Computed values

CdCs$_6$S$_4$ in P6$_3$mc by DFT-r2SCAN => r2SCAN E$_g$ w/o SOC 2.28 eV
CdCs$_2$H$_6$Ni in Fm$\bar{3}$m by DFT-r2SCAN => r2SCAN E$_g$ w/o SOC 1.99 eV
I$_4$PbTl$_2$ in C2/m by DFT-r2SCAN => r2SCAN E$_g$ w/o SOC 2.11 eV
As$_3$Cd$_3$CsMg in Pmm2 by DFT-r2SCAN => r2SCAN E$_g$ w/o SOC 0.93 eV
Ag$_2$S$_3$SeSnSr in P1 by DFT-r2SCAN => r2SCAN E$_g$ w/o SOC 0.45 eV
ClCs$_2$N$_3$ in P4/mbm by DFT-r2SCAN => r2SCAN E$_g$ w/o SOC 4.38 eV
C$_{12}$H$_{19}$N$_3$O$_5$ in C2 by DFT-r2SCAN => r2SCAN E$_g$ w/o SOC 3.93 eV
BaAu2SiSe4 in I222 by DFT-r2SCAN => r2SCAN E$_g$ w/o SOC 0.96 eV
CdK$_2$Si in Cmcm by DFT-r2SCAN => r2SCAN E$_g$ w/o SOC 0.25 eV
F$_2$IPbRb in Cmcm by DFT-r2SCAN => r2SCAN E$_g$ w/o SOC 3.71 eV
HfS$_4$Te in C2/m by DFT-r2SCAN => r2SCAN E$_g$ w/o SOC 1.14 eV
C$_{28}$H$_{28}$Cl$_6$Fe$_2$N$_4$O$_2$S$_2$ in P$\bar{1}$ by DFT-r2SCAN => r2SCAN E$_g$ w/o SOC 2.41 eV
F$_{10}$PbRa$_4$ in R$\bar{3}$m by DFT-r2SCAN => r2SCAN E$_g$ w/o SOC 5.23 eV
FSe in P1 by DFT-r2SCAN => r2SCAN E$_g$ w/o SOC 2.12 eV
K$_2$OS$_3$U in Immm by DFT-r2SCAN => r2SCAN E$_g$ w/o SOC 0.91 eV
F$_5$Lu$_3$O$_2$ in Pnma by DFT-r2SCAN => r2SCAN E$_g$ w/o SOC 6.07 eV
In$_2$O$_{16}$Rb$_2$Te$_6$ in P$\bar{1}$ by DFT-r2SCAN => r2SCAN E$_g$ w/o SOC 3.51 eV
trigonal ordered LiI₀.₅Br₀.₅ in P3m1 by DFT-r2SCAN => r2SCAN E$_g$ w/o SOC 4.77 eV
As$_2$Cs$_2$NaTl in Ibam by DFT-r2SCAN => r2SCAN E$_g$ w/o SOC 0.88 eV
seligmannite (AsCuPbS$_3$) by DFT-r2SCAN => r2SCAN E$_g$ w/o SOC 1.05 eV [experiment: band gap = 1.33 eV (295 K)]
Cl$_4$InNaZn in P2$_1$/m by DFT-r2SCAN => r2SCAN E$_g$ w/o SOC 3.84 eV
As$_4$Ba$_2$In$_2$Mg in C2/m by DFT-r2SCAN => r2SCAN E$_g$ w/o SOC 0.35 eV
C$_{13}$H$_{19}$ClO$_3$ in P$\bar{1}$ by DFT-r2SCAN => r2SCAN E$_g$ w/o SOC 4.00 eV